Q: What does r2SCAN+rVV10 give for Y2O2(SO4) in C2/c?
A: The M_tot per f.u. is 0.00 Bohr magnetons.

Q: What does r2SCAN+U give for LiTl₂Cr₃F₁₂ in #5?
A: The M_tot per f.u. is 0.00 Bohr magnetons.

Q: What does RPBE give for Co₃SeSn₂S in #160 (remark: another spin order may be lower)?
A: The M_tot per f.u. is 0.84 Bohr magnetons.

Task: estimate the r2SCAN result for La2CrReO8 in P-1.
Answer: M_tot per f.u. 0.00 Bohr magnetons

Q: What does r2SCAN give for Cu₃Mg₅O₈ in #49?
A: The M_tot per f.u. is 0.00 Bohr magnetons.

Task: estimate the LDA result for VRu₄Ge₃ in #139 (remark: other calculations of this phase find no net moment).
Answer: M_tot per f.u. 0.76 Bohr magnetons

Task: estimate the r2SCAN result for LaRhCo₂ in #166 (remark: another spin order may be lower).
Answer: M_tot per f.u. 3.46 Bohr magnetons

Q: What does r2SCAN+rVV10 give for PrPt₅ in #191 (remark: 4f moments left out)?
A: The M_tot per f.u. is 0.00 Bohr magnetons.

Q: What does HSEsol give for Cs₂Pd₃Se₅ in #187?
A: The M_tot per f.u. is 0.00 Bohr magnetons.

Q: What does r2SCAN give for CaNi₂Bi₂ in #129?
A: The M_tot per f.u. is 0.00 Bohr magnetons.

Q: What does r2SCAN+rVV10 give for NiAl₂Se₄ in #164?
A: The M_tot per f.u. is 0.00 Bohr magnetons.

Task: estimate the r2SCAN result for Fe₃RuPt₄ in #139 (remark: not the ground state).
Answer: M_tot per f.u. 11.76 Bohr magnetons

Task: estimate the r2SCAN+rVV10 result for Hg₃Au₂S₄ in #21.
Answer: M_tot per f.u. 0.00 Bohr magnetons

Task: estimate the r2SCAN result for Mn₂CoO₆ in #12 (remark: not the ground state).
Answer: M_tot per f.u. 7.00 Bohr magnetons

Task: estimate the r2SCAN result for Er2CuO4 in I4/mmm (remark: 4f moments left out).
Answer: M_tot per f.u. 0.00 Bohr magnetons

Task: estimate the r2SCAN result for Ti₆VNi₅ in #10.
Answer: M_tot per f.u. 0.54 Bohr magnetons

Q: What does PBEsol give for Fe3Ga in Immm?
A: The M_tot per f.u. is 6.53 Bohr magnetons.

Q: What does r2SCAN give for LuY₃O₆ in #148?
A: The M_tot per f.u. is 0.00 Bohr magnetons.

Task: estimate the r2SCAN result for olivine-type NaMnPO₄.
Answer: M_tot per f.u. 0.00 Bohr magnetons

Task: estimate the vdW-DF-cx result for NaBaTeCl in #129.
Answer: M_tot per f.u. 0.00 Bohr magnetons

Q: What does r2SCAN+rVV10 give for Mg4Te3S in Pmm2?
A: The M_tot per f.u. is 0.00 Bohr magnetons.

Q: What does r2SCAN give for Pu(OH)₂Cl in #11?
A: The M_tot per f.u. is 0.00 Bohr magnetons.

Task: estimate the r2SCAN result for Cs5Ac2F12 in C2/m.
Answer: M_tot per f.u. 1.00 Bohr magnetons

Q: What does r2SCAN give for Ti3WC4 in P63/mmc?
A: The M_tot per f.u. is 0.00 Bohr magnetons.